Simulation summary

1. tetragonal Pb2HfTiO6 (I4mm, #107): r²SCAN cell volume (20 atoms) 267.5 Å³
2. orthorhombic TaNb3Pt8 (Immm, #71): PET-OMat-S (machine-learned potential) cell volume 396.5 Å³, number of atoms in the cell 24
3. YZrSb (P4/nmm): HSE cell volume 151.7 Å³, number of formula units Z 2, volume per atom 25.28 Å³
4. trigonal CaTlSbCl6 (P312, #149): GGA-PBEsol cell volume (Z = 1) 284.3 Å³
5. rhombohedral Pb5STe4 (R-3m, #166): r²SCAN cell volume (hexagonal axes, 30 atoms) 991.9 Å³
6. RbCuGeF6 (P312): DFT-LDA cell volume (Z = 1) 137.4 Å³, volume per atom 15.27 Å³
7. monoclinic gold(III) chloride (P21/c, #14): r²SCAN cell volume 445.6 Å³, number of formula units Z 4
8. hexagonal manganese disilicide (P6422, #181): HISS (remark: doubtful) cell volume 121.3 Å³, number of formula units Z 3
9. orthorhombic Fe3Ir (Pmmn, #59): GGA-PBEsol (remark: doubtful) cell volume (8 atoms) 88.10 Å³
10. tetragonal Ba5Sb2OS (P4/mmm, #123): GGA-PBEsol cell volume (9 atoms) 316.7 Å³, volume per atom 35.19 Å³
11. tetragonal In2BAs3 (I4/mmm, #139): GGA-PBEsol cell volume (12 atoms) 233.2 Å³
12. baddeleyite (zirconia): GGA-PBEsol cell volume (12 atoms) 139.5 Å³
13. triclinic Mg3Mo (P-1, #2): r²SCAN cell volume 1661 Å³, number of atoms in the cell 80, volume per atom 20.76 Å³
14. Hf2CrN3 (Immm): HSE cell volume 131.6 Å³, number of atoms in the cell 12, volume per atom 10.97 Å³
15. cubic Mn3PdC (Pm-3m, #221): N12 (remark: not the ground state) cell volume (Z = 1) 57.15 Å³
16. rhombohedral strontium nickelate (R-3m, #166): PET-OMat-S (machine-learned potential) cell volume (hexagonal axes) 178.1 Å³, number of atoms in the cell 15, volume per atom 11.87 Å³